We ran r²SCAN and r²SCAN+rVV10 on tetragonal calcium hydride iodide (CaHI) (#129) and found that its wavenumber of the highest-lying longitudinal polar phonon is 1062 1/cm.
When monoclinic Ag2SrGeSe2S2 (#5) is calculated with r²SCAN, the wavenumber of the highest-lying longitudinal polar phonon is 397 1/cm.
We ran r²SCAN on orthorhombic BaP10 (#36) and found that its wavenumber of the highest-lying longitudinal polar phonon is 484 1/cm.
We ran r²SCAN on orthorhombic dysprosium aluminate (DyAlO3) (#62) and found that its wavenumber of the highest-lying longitudinal polar phonon is 759 1/cm.